CMoN2Nb2 (P-6m2) by MACE-MPA-0 (machine-learned potential) → unit cell volume 65.19 Å³, number of atoms in the cell 6, volume per atom 10.86 Å³
OTiY3 (Pm-3m) by LAK → cell volume V (5 atoms) 117.4 Å³